Formula; Space group; Theory; Result
In3Se; R-3m, #166; HSE06 hybrid DFT; "conventional cell volume (hexagonal axes) 323.6 Å³; number of formula units Z 3; volume per atom 26.97 Å³"
W3IrPt2; P4/mmm; OFR2; "conventional cell volume 90.30 Å³; number of formula units Z 1"
Mg4SnB2; P-3m1; r2SCAN meta-GGA; "conventional cell volume 1312 Å³; number of formula units Z 11"
Sc4SbS3; C2/m; r2SCAN+rVV10; "conventional cell volume (Z = 2) 309.1 Å³; volume per atom 19.32 Å³"
Sc2HfCu4Si4; Immm, #71; r2SCAN meta-GGA; "conventional cell volume 323.6 Å³; number of formula units Z 2"
InAlSb2; R3m, #160; GGA-PBE; "conventional cell volume (hexagonal axes) 398.1 Å³; number of atoms in the cell 12; volume per atom 33.17 Å³"
Ca4VNbO8; Cmmm, #65; PBE+U; "conventional cell volume 374.1 Å³; number of formula units Z 2"
SnGeO4; Pnc2, #30; SevenNet-0 (machine-learned potential); "conventional cell volume 131.5 Å³; number of formula units Z 2"
MoCo3Ni3; P21/m, #11; r2SCAN meta-GGA; conventional cell volume (Z = 8) 630.0 Å³
Mg4AlSe5; I4/mmm, #139; GGA-PBEsol; "conventional cell volume 402.9 Å³; number of atoms in the cell 20; volume per atom 20.15 Å³"
Rb3PaV2Te6; C2/m; r2SCAN+rVV10; conventional cell volume (24 atoms) 794.2 Å³
TiWO5; I4mm, #107; GGA-PBE; "conventional cell volume 248.8 Å³; number of formula units Z 2"
BiAs3S2Te4; R3m; r2SCAN+D3(BJ)-ATM; "conventional cell volume (hexagonal axes) 800.1 Å³; number of atoms in the cell 30"
CaZn2GaSi; I-4m2, #119; r2SCAN meta-GGA; conventional cell volume (Z = 2) 182.1 Å³
AgAlGeS4; I-4; PET-OMAD-S (machine-learned potential); "conventional cell volume (14 atoms) 305.8 Å³; volume per atom 21.84 Å³"
Pd2Ni6N; Fm-3m; SevenNet-l3i5 (machine-learned potential); "conventional cell volume 398.9 Å³; number of formula units Z 4"
Au2CuSn3; P63/mmc, #194; PET-MAD-S 1.6 (machine-learned potential); "conventional cell volume 257.7 Å³; number of formula units Z 2"
brannerite-type MgV2O6; C2/m; r2SCAN meta-GGA; "conventional cell volume (18 atoms) 202.5 Å³; volume per atom 11.25 Å³"
RbFeAl2F9; Cmmm, #65; r2SCAN meta-GGA; "conventional cell volume (Z = 2) 334.6 Å³; volume per atom 12.87 Å³"
PbGeCSi; P3m1, #156; GGA-PBEsol; "conventional cell volume 158.1 Å³; number of formula units Z 2"
BiO2; C2/c; DFT-LDA; "conventional cell volume 334.0 Å³; number of atoms in the cell 24"
Ta2W17Ir; P4/nmm; r2SCAN meta-GGA; "conventional cell volume (Z = 2) 642.0 Å³; volume per atom 16.05 Å³"
rocksalt titanium carbide; -; DFT-LDA; "conventional cell volume 77.40 Å³; number of atoms in the cell 8"
SrRu2S6; P-31m, #162; SOGGA11; conventional cell volume (Z = 1) 167.1 Å³